Calculated properties

1. KCo$_2$In$_9$ (P6/mmm): MACE-MPA-0 (machine-learned potential) unit-cell volume (12 atoms) 295.2 Å³, volume per atom 24.60 Å³
2. CuSnO2 (C2/m): r2SCAN+D3(BJ) volume of the conventional unit cell 264.4 Å³, number of formula units Z 4
3. Ba3Be4Si4B4O21 (P21): r2SCAN conventional cell volume (72 atoms) 743.8 Å³
4. IrAgSn$_4$ (P4/mmm): PBEsol volume of the unit cell 137.7 Å³, number of atoms in the cell 6
5. As$_3$Se$_4$ (C2/m): r2SCAN+D4 conventional cell volume 325.6 Å³, number of atoms in the cell 14
6. Y$_3$AlO$_6$ (Cm): MACE-MPA-0 (machine-learned potential) conventional cell volume (Z = 2) 298.1 Å³
7. cubic CaTiO$_3$ (Pm$\bar{3}$m): BEEF-vdW volume of the conventional unit cell (5 atoms) 59.10 Å³
8. Sr$_3$V$_3$Sb$_2$O$_{14}$ (P$\bar{1}$): r2SCAN volume of the conventional unit cell 647.2 Å³, number of atoms in the cell 44, volume per atom 14.71 Å³